## Na3SnSi3O9F [C2/m, #12]
r²SCAN results
oxygen 2p occupation number per atom: 5.2
mean energy of the filled oxygen 2p states measured from the valence band edge: -2.34 eV
fluorine 2p occupation number per atom: 5.8
mean energy of the filled fluorine 2p states measured from the valence band edge: -1.25 eV

## BiS2 [C2/m, #12], Cl_S, 4i site at (0.16, 0, 0.84), under the growth conditions most favorable for the defect
r2SCAN+rVV10 with HSE06 band edges results
E_f(q = +1, EF = E_VBM): -0.34 eV
E_f(q = 0, EF = E_VBM): 1.29 eV
E_f(q = -1, EF = E_VBM): 2.18 eV

## Zr3Pd3ZnIn2 [Amm2, #38]
r²SCAN results
volume per atom: 18.7 A^3/atom

## LuCo8O4(PO4)3F4 [P1, #1]
r2SCAN+U results
bulk modulus: 104 GPa

## Pt2CuZn4 [P21/c, #14]
r²SCAN results
DOS at the Fermi level: 0.25 per eV per atom

## Fr2LiIr(CN)6 [Fm-3m]
r²SCAN results
average electron effective mass: 0.51 m₀

## I-42d magnesium germanium arsenide (001) on top of P-3m1 titanium disulfide (0001)
r2SCAN+rVV10 results
interface separation energy: 0.80 J m⁻²
shortest distance across the interface: 2.30 angstrom
interface dipole: -2.15 eV

## T2-MgAl2C2, anion: C
r2SCAN+rVV10 results
hydrolysis energy (forming CH4): -3.64 eV per H₂O

## Y2AlSi [Amm2, #38]
r²SCAN results
electronic DOS in a window of about ±0.2 eV centered on the Fermi energy: 0.615 states/eV per atom
mean Fermi speed: 3.387 10⁵ m/s
GH: 56.86 GPa
isotropic Young's modulus in the Voigt–Reuss–Hill (VRH) scheme: 137.6 GPa
Poisson's ratio from the Hill-averaged bulk and shear moduli: 0.210
speed of sound (longitudinal, polycrystalline): 6.133 km s⁻¹

## In10SnS14 [Pm, #6]
the RPA on formation and cohesion (on r2SCAN's orbitals) results
remark: from white Sn
formation energy from exact exchange plus RPA correlation (EXX+RPA): -0.69 eV/atom

## Sr5Ga [P4/mmm, #123]
r²SCAN results
E_form: -0.15 eV/atom

## K2CrS3 [C2/c]
r2SCAN+rVV10 results
magnetic transition temperature from mean-field theory (MFT): 202 K
Weiss temperature: 202 K
total magnon bandwidth W_mag: 104 meV

## KC4O3SF9 [P-1]
r2SCAN+rVV10 results
theoretical monolayer band gap: 6.31 eV

## CoPdP [P4/nmm]
r²SCAN results
volume per atom: 12.5 A^3/atom

## MnCo4Zn [C2/m, #12]
r²SCAN results
modulus of the zinc nuclear quadrupole coupling e²Qq/h: 6.41 MHz
highest ν_NQR(Zn): 1.92 MHz

## Ca2La3Sb3 [P63/mcm]
r2SCAN+rVV10 results
electronic density of states N(EF) with SO coupling: 0.41 per eV per atom

## NaAlMo2O8 [C2/c, #15]
r²SCAN results
C44: 29.4 GPa
C55: 22.8 GPa
C66: 31.9 GPa
C15: -1.7 GPa
C25: -9.9 GPa
C35: -6.9 GPa

## Zr3Rh2IrZn3 [P-62m, #189]
r²SCAN results
volume per atom: 16.9 A^3/atom

## t-ZrO2, Rh_Zr
r2SCAN with HSE06 band edges results
remark: further charges may be stable
(+/2+) level relative to the valence band maximum: 1.42 eV
(+/2+) level's depth below the conduction band minimum: 4.29 eV
(0/+) level relative to the valence band maximum: 1.71 eV
(0/+) level's depth below the conduction band minimum: 3.99 eV
(-/0) level relative to the valence band maximum: 2.75 eV
(-/0) level's depth below the conduction band minimum: 2.96 eV

## β-gallia-structured gallium oxide (100)/strontium(111) interface
r2SCAN+rVV10 results
remark: this method failed its lab check
work of interfacial separation per unit area: 1.45 J m⁻²
equilibrium contact angle: 0 degrees

## NaSr9Fe5Mo5O30 [C2, #5]
r2SCAN+U results
E_form: -2.49 eV/atom

## Ba7Zr(BO3)6 [R-3, #148], Va_B
r2SCAN with HSE06 band edges results
(+/2+) level relative to the valence band maximum: 0.60 eV
(+/2+) level's depth below the conduction band minimum: 5.14 eV
(0/+) level relative to the valence band maximum: 1.38 eV
(0/+) level's depth below the conduction band minimum: 4.37 eV
(-/0) level relative to the valence band maximum: 2.10 eV
(-/0) level's depth below the conduction band minimum: 3.64 eV

## ReGe2 [C2/m, #12]
r²SCAN results
bulk modulus: 172 GPa

## Sc4MgGa3 [R-3m, #166]
r²SCAN results
bulk modulus: 76 GPa

## Ca3AgGa3 [C2/m, #12]
r²SCAN results
mean Bader atomic volume of calcium: 15.8 Å³
mean Bader atomic volume of silver: 27.4 Å³
mean Bader atomic volume of gallium: 32.1 Å³

## SrCu2O4 [Fmmm, #69], temperature: 300
r2SCAN+U results
lattice thermal conductivity along the most conductive direction at room temperature (BTE, r2SCAN+U): 30.73 W/mK
average lattice thermal conductivity of the isotopically pure crystal at room temperature (BTE, r2SCAN+U): 14.00 W/mK
four-phonon contribution to the total scattering rate of heat-carrying phonons at room temperature (BTE, r2SCAN+U): 9.0 %
r2SCAN+U BTE phonon MFP at 50% thermal conductivity accumulation at room temperature: 20.5 nm
κph,a (300 K, r2SCAN+U BTE): 4.83 W/mK
lattice thermal conductivity along the b axis at room temperature (BTE, r2SCAN+U): 5.90 W/mK

## ordered Mg0.5Cd0.5S0.5Se0.5 [Pmm2, #25], under biaxial strain of +0.8% in the (010) plane
r²SCAN results
theoretical energy band gap: 2.18 eV

## MoFe2ZnN [P4/mmm, #123]
r²SCAN results
mean Bader effective charge QB of Mo: 0.72 e
mean Bader effective charge QB of Fe: 0.51 e
mean Bader effective charge QB of Zn: -0.15 e
mean Bader effective charge QB of N: -1.58 e

## Sr2LaTaO6 [C2/m, #12]
r²SCAN results
average electron effective mass: 0.88 m₀

## ordered Hf0.5Ti0.5Se2 [P2/m, #10]
r2SCAN+rVV10 results
theoretical smallest direct gap: 0.20 eV

## Pm-3m ZrRh3(100) on top of P63/mmc copper aluminum oxide (10-10)
r2SCAN+rVV10 results
remark: this method failed a lab check: work of separation
interface separation energy: 2.22 J m⁻²

## Mo2Cr3C2 (0 0 1) [C2/m, #12], outermost layer a half-occupied layer of Cr, subsurface Mo
r²SCAN results
electron work function: 4.38 eV